Simulation summary

Calculations on K2FeGeO4 in I-4 with r2SCAN+U yield an average electron effective mass of 0.45 m0. Calculations on Tl2NiHfO6 in R3 with r2SCAN+U yield an average electron effective mass of 0.31 m0. With DFT (r2SCAN), we obtain for CdPtF6 in R-3 an average electron effective mass of 2.50 m0. With DFT (PBEsol), we obtain for Li2RaGeSe4 in I-42m (-2.4% uniaxial deformation along [100], cell otherwise fixed) an average electron effective mass of 0.38 m0. Calculations on LuTaSe4 in P2/c (strained +1.8% in shear between [001] and [010]) with hybrid DFT (HSE06) yield an average electron effective mass of 1.13 m0. Calculations on ZrICl2 in Cmcm with r2SCAN+rVV10 yield an average electron effective mass of 1.60 m0. Calculations on ordered KI0.8Cl0.2 in Immm with r2SCAN+rVV10 yield an average electron effective mass of 0.37 m0. With r2SCAN+rVV10, we obtain for Cd(PF6)Cl in P1 an average electron effective mass of 0.55 m0. With DFT (PBEsol), we obtain for TaNbN2 in Pc (remark: doubtful) an average electron effective mass of 0.50 m0. Calculations on Co2VS3 in P21/m with r2SCAN+rVV10 yield an average electron effective mass of 5.50 m0. Calculations on RbKSe5 in Cm with EV93 yield an average electron effective mass of 0.41 m0. Calculations on Bi2GeO5 in C2/c with DFT (r2SCAN) yield an average electron effective mass of 0.80 m0. Calculations on Ag5Se2Cl in C2/m with hybrid DFT (HSE06) yield an average electron effective mass of 0.24 m0. Calculations on C7H6BFO3 in P-1 with r2SCAN+rVV10 yield an average electron effective mass of 10.00 m0. Calculations on CsTi2Cl7 in P2/c with r2SCAN+U+rVV10 yield an average electron effective mass of 11.00 m0. Calculations on BeGaAlSe4 in I-4 with DFT (PBEsol) yield an average electron effective mass of 0.19 m0.